Q: What does r2SCAN give for AlB2SbAs2 (space group #8) (remark: doubtful: it relaxed to a cell whose proportions differ from the given one's by over 8%)?
A: The conventional cell volume (Z = 2) is 216.2 Å³.